At the DFT (r2SCAN) level, Ru with Pt in solid solution (900 K) shows a ΔG_seg (bulk → GB) of -0.364 eV, a ΔE_seg (deepest site) of -0.496 eV and a solute misfit volume of 1.634 Å3.
At the DFT (r2SCAN) level, Ba in W at 450 K shows a ΔG_seg (bulk → GB) of -3.058 eV, a ΔE_seg (deepest site) of -4.056 eV and a solute misfit volume of 7.550 Å3.
At the DFT (r2SCAN) level, Au with Ge in solid solution (650 K) shows a ΔG_seg (bulk → GB) of -0.342 eV, a ΔE_seg (deepest site) of -0.466 eV and a solute misfit volume of 0.752 Å3.